crystal  space group  method  result
SrY2S4  Pnma  r2SCAN  electrons per atom (filled shells, Y 4d) 1.7; electrons per atom (filled shells, S 3p) 5.0; band centre from the valence band top (filled shells, S 3p) -1.79 eV
YCo4Si2  P42/mnm  r2SCAN  electrons per atom (filled shells, Y 4d) 2.5; band centre from the Fermi level (filled shells, Y 4d) -2.90 eV; electrons per atom (filled shells, Co 3d) 7.8; band centre from the Fermi level (filled shells, Co 3d) -2.44 eV; electrons per atom (filled shells, Si 3p) 3.1; band centre from the Fermi level (filled shells, Si 3p) -3.65 eV
Pd3Zn3Si  R-3m  r2SCAN  electrons per atom (filled shells, Pd 4d) 9.5; band centre from the Fermi level (filled shells, Pd 4d) -3.87 eV; electrons per atom (filled shells, Zn 3d) 10; band centre from the Fermi level (filled shells, Zn 3d) -7.69 eV; electrons per atom (filled shells, Si 3p) 3.1; band centre from the Fermi level (filled shells, Si 3p) -4.00 eV
In2SnSiP4  Fmm2  r2SCAN  electrons per atom (filled shells, In 5s) 1.0; band centre from the Fermi level (filled shells, In 5s) -6.88 eV; electrons per atom (filled shells, In 5p) 1.7; electrons per atom (filled shells, Sn 5s) 1.7; band centre from the Fermi level (filled shells, Sn 5s) -6.45 eV; electrons per atom (filled shells, Sn 5p) 2.0